Simulation summary

Task: estimate the r2SCAN+rVV10 result for Y<sub>7</sub>BiP<sub>5</sub> (Cmcm).
Answer: total DOS at the Fermi energy calculated with SOC 0.29 per eV per atom

Task: estimate the r2SCAN result for Sr2Au4In3Al (P-4m2).
Answer: total DOS at the Fermi energy calculated with SOC 0.43 per eV per atom

Q: What does r2SCAN give for Sr<sub>2</sub>Rh<sub>3</sub>ZnSb<sub>4</sub> (P-4m2)?
A: The total DOS at the Fermi energy calculated with SOC is 0.44 per eV per atom.

Task: estimate the r2SCAN result for HfWZn<sub>4</sub> (F-43m).
Answer: total DOS at the Fermi energy calculated with SOC 0.43 per eV per atom and E<sub>coh</sub> with spin-orbit coupling 3.37 eV atom⁻¹

Q: What does r2SCAN+U give for Ag<sub>2</sub>FeTeO<sub>6</sub> (R-3)?
A: The total DOS at the Fermi energy calculated with SOC is 0.61 per eV per atom.

Task: estimate the r2SCAN result for Mg6RuTe2 (P-62m).
Answer: total DOS at the Fermi energy calculated with SOC 0.20 per eV per atom